Simulation summary

Task: estimate the GGA-PBEsol result for MnNiF<sub>4</sub> [Cmmm] (remark: not the ground state).
Answer: unit cell volume (Z = 2) 143.4 Å³

Q: What does HSE give for MnHgSeTe [Cm]?
A: The volume of the conventional unit cell is 490.5 Å³ and the number of atoms in the cell is 16.

Task: estimate the r²SCAN result for Cu<sub>2</sub>MgSiSe<sub>2</sub>Te<sub>2</sub> [Fmm2].
Answer: unit cell volume (Z = 4) 791.0 Å³

Q: What does HSE give for CuScS<sub>2</sub> [R-3m]?
A: The volume of the conventional unit cell (hexagonal axes, Z = 3) is 263.8 Å³ and the volume per atom is 21.98 Å³.

Task: estimate the GGA-PBEsol result for SrAuGa3 [I4mm].
Answer: cell volume 206.7 Å³ and number of formula units Z 2

Task: estimate the optB86b-vdW result for Mo<sub>4</sub>ZnC<sub>2</sub>P [P-6m2].
Answer: volume of the conventional unit cell (Z = 1) 103.5 Å³ and volume per atom 12.94 Å³

Task: estimate the GGA-PBE result for PbCaTi2O6 [P4/mmm].
Answer: cell volume V 120.8 Å³, number of formula units Z 1 and volume per atom 12.08 Å³

Q: What does PET-OMat-S (machine-learned potential) give for Sc<sub>5</sub>Sb<sub>4</sub>Te [I4/mmm]?
A: The unit-cell volume (Z = 2) is 511.3 Å³ and the volume per atom is 25.56 Å³.

Q: What does HSE give for Zr<sub>2</sub>ZnAl [P4/mmm]?
A: The volume of the conventional unit cell is 75.11 Å³, the number of atoms in the cell is 4 and the volume per atom is 18.78 Å³.

Q: What does vdW-DF2 give for NaBaLaWO<sub>6</sub> [F-43m]?
A: The volume of the conventional unit cell is 668.5 Å³ and the number of atoms in the cell is 40.

Task: estimate the r²SCAN result for Sn<sub>3</sub>P<sub>4</sub> [P-43m].
Answer: conventional cell volume (Z = 1) 176.9 Å³

Task: estimate the HSE result for Ba<sub>4</sub>CoCuAg<sub>2</sub>N<sub>2</sub> [I4/mmm].
Answer: conventional cell volume (Z = 2) 491.5 Å³ and volume per atom 24.58 Å³

Task: estimate the r²SCAN result for Y<sub>3</sub>ScCu<sub>4</sub>Si<sub>4</sub> [C2/m].
Answer: cell volume V (24 atoms) 430.9 Å³ and volume per atom 17.95 Å³

Task: estimate the PET-OMat-S (machine-learned potential) result for A15 V<sub>3</sub>Sn.
Answer: unit cell volume (8 atoms) 122.3 Å³

Q: What does GGA-PBEsol give for MgAg<sub>2</sub>GeTe<sub>4</sub> [C2]?
A: The cell volume (16 atoms) is 494.5 Å³.

Q: What does r²SCAN+rVV10 give for CaPb3Se4 [Pm-3m]?
A: The conventional cell volume is 226.2 Å³ and the number of formula units Z is 1.